Simulation summary

Crystal  Symmetry  System  Theory  Solution energy of Sn relative to its pure element [eV]  Enthalpy of solution of Sn at saturation [eV]  Lattice volume change per dissolved tin atom [Å3]
Ir3Si2  P-3m1  Sn in dilute solid solution  r²SCAN  1.03  1.53  10.2